Within r2SCAN, the Co-Ni-Cu compound CoNi3Cu4 (space group Cmm2) is found to have a mean density of states in a window of roughly ±0.2 eV centred on EF of 0.720 states/eV per atom, a spin polarization near EF of -57.11 % and a maximum site-projected spin moment of 1.931 μ_B.
Within r2SCAN, the Ni-Ir-Pt compound Ni8IrPt2 (space group P-1) is found to have a magnetic moment of 0.7 Bohr magnetons per atom.
MnCo2CuInSi (space group P4/nmm) was studied in r2SCAN, where its computed VBM–CBM gap equals 0.0 eV.
Within r2SCAN, BaAgPSe4 (space group I-4) (remark: doubtful: it relaxed to a cell whose proportions differ from the given one's by over 8%) is found to have an atomic volume of 33 Å³/atom.
Within r2SCAN, the scandium titanium nickel hydride ScTiNi2H6 (space group Amm2) is found to have an E_f of -0.4 eV per atom.
Within r²SCAN shifted to the HSE06 gap, Rb2Mg5P4 (space group Cmcm) is found to have a computed absorption onset energy minus bandgap of 0.07 eV, a direct optical absorption onset E_onset at 10 μm⁻¹ of 3.40 eV, an α at 589 nm (direct transitions only) of 0.00 per μm and an ideal solar conversion efficiency of a 0.5 micron thick PV cell without phonon-assisted absorption of 7.3 %.
Within TM, Ti3In5 (space group Pmmm) is found to have an E_f of -0.2 eV per atom.
Within r²SCAN+rVV10 and r²SCAN, NH3 (space group P2_13) is found to have a 11 component of the elastic stiffness tensor in Voigt notation of 15.7 GPa, a 12 component of the elastic stiffness tensor in Voigt notation of 6.8 GPa and a 44 component of the elastic stiffness tensor in Voigt notation of 9.7 GPa.